{"compound": "USi3", "space_group": "Pm-3m", "method": "PET-MAD-S 1.6 (machine-learned potential)", "volume of the conventional unit cell (Z = 1) [Å³]": 64.24}
{"compound": "L12 TiRh₃", "method": "r2SCAN-L", "volume of the conventional unit cell (Z = 1) [Å³]": 56.83, "volume per atom [Å³]": 14.21}